Simulation summary

Q: What does r²SCAN give for rhombohedral BaTiO$_3$ (remark: doubtful: two programs disagree under PBEsol)?
A: The average linear thermal expansion coefficient at 300 K is 6.913 ×10⁻⁶ K⁻¹, the c-axis coefficient of thermal expansion (CTE) at 300 K is 5.284 ×10⁻⁶ K⁻¹ and the heat-capacity-weighted average of the mode Grüneisen parameters at 300 K is 0.953.
Experiment gives BaTiO3 (P4mm) a linear thermal expansion coefficient of 9.6 10⁻⁶/K (unstrained bulk) and a linear thermal expansion coefficient of 6.2 10⁻⁶/K (single crystal, along c, 277 to 293 K). Experiment gives BaTiO3 (tetragonal perovskite, P4mm) a Grüneisen parameter of 1 (293 K).